Computed values

formula	symmetry	case	functional	M_tot(with vacancy) − M_tot(pristine) [μB]
monoclinic Th3Pd2Ge4	C2/m, #12	neutral Th monovacancy (VTh)	r2SCAN	0.00
monoclinic Ti2Si2O7	C2/m, #12	neutral O monovacancy (VO)	r2SCAN	0.00
skippenite (Bi2TeSe2)	R-3m, #166	neutral Te monovacancy (VTe)	r2SCAN+D4	0.00
tetragonal La4TaN5	I4, #79	neutral N monovacancy (VN)	r2SCAN	1.06